[M06-SX] monoclinic YScO4 (Cm), pressure: 3 GPa: theoretical minimum direct energy gap = 6.151 eV